DFT results

formula & symmetry & method & result \\
\hline
tetragonal Yb-Ga-Al compound YbGa2Al2 & I4/mmm, no. 139 & GGA-PBEsol & unit-cell volume (Z = 2) 189.3 Å³ \\
monoclinic Pb4MnS2Te3 & C2/m, no. 12 & CHGNet 0.3.0 (machine-learned potential) & cell volume (Z = 2) 617.9 Å³ \\
trigonal Mg2STe & P3m1, no. 156 & r²SCAN & unit cell volume (8 atoms) 222.1 Å³ \\
natroxalate (sodium oxalate) & - & r²SCAN & volume of the unit cell 186.2 Å³; number of formula units Z 2; volume per atom 11.64 Å³ \\
Chevrel phase CdMo6Se8 & - & r²SCAN & cell volume (hexagonal axes, Z = 3) 945.5 Å³; volume per atom 21.01 Å³ \\
orthorhombic Cu-In-Ga compound CuInGa2 & Cmcm, no. 63 & r²SCAN & cell volume V 280.5 Å³; number of formula units Z 4; volume per atom 17.53 Å³ \\
cubic Y-Li compound YLi3 & Fm-3m, no. 225 & GGA-PBEsol & conventional cell volume 363.5 Å³; number of formula units Z 4 \\
TiCoCuAl & Pmm2 & GGA-PBEsol & unit cell volume 51.00 Å³; number of formula units Z 1 \\
Co3WN5 & Cm & r²SCAN & conventional cell volume (Z = 6) 572.9 Å³ \\
Zn3Hg2S4Se & I-4m2 & SevenNet-l3i5+D3(BJ) (machine-learned potential) & unit cell volume 450.0 Å³; number of formula units Z 2 \\
orthorhombic indium aluminum antimonide (In2AlSb3) & Imm2, no. 44 & GGA-PBE & conventional cell volume (12 atoms) 413.6 Å³; volume per atom 34.46 Å³ \\
triclinic Mn-Sn compound MnSn3 & P-1, no. 2 & r²SCAN & unit cell volume 193.5 Å³; number of atoms in the cell 8 \\
monoclinic CsCeS2F & P2_1/m, no. 11 & r²SCAN+rVV10 & cell volume 297.5 Å³; number of formula units Z 2; volume per atom 29.75 Å³ \\
Nb2Au & P4/nmm & r²SCAN & conventional cell volume 106.9 Å³; number of atoms in the cell 6; volume per atom 17.81 Å³ \\
monoclinic sodium iridate (Na2IrO3) & C2/m, no. 12 & r²SCAN & conventional cell volume 269.3 Å³; number of formula units Z 4 \\
monoclinic tungsten indium tin sulfide (WIn31Sn16S16) & P2, no. 3 & r²SCAN+rVV10 & volume of the conventional unit cell 1935 Å³; number of atoms in the cell 64 \\